formula	symmetry	functional	energy width ΔE of the hyperbolic window [eV]	absorptive part ε<sub>2</sub> of the interband dielectric function averaged from 800 to 2500 nm
ScMgZr	#129	r²SCAN	0.00	51
LiBaPd<sub>2</sub>Ge<sub>2</sub>	#164	r²SCAN	0.07	19
Ti<sub>4</sub>RhPd<sub>3</sub>	#123	r²SCAN	0.00	43
LaPd<sub>4</sub>GaAl<sub>2</sub>	#166	r²SCAN	0.00	39
PdInSn<sub>2</sub>	#11	r²SCAN	0.00	59
Rh<sub>2</sub>Ga	#62	r²SCAN	0.00	56
Ni<sub>2</sub>CuZn	#123	r²SCAN	0.00	29
LaGa<sub>2</sub>Al<sub>3</sub>	#12	r²SCAN	0.00	57
Ni<sub>2</sub>RuRh	#119	r²SCAN	0.00	86
CuTa<sub>4</sub>Se<sub>8</sub>	#194	r²SCAN	0.00	9.4
SrLaAu3	Cmcm	r²SCAN	0.00	32
Mg5In	Cmmm	r²SCAN	0.00	59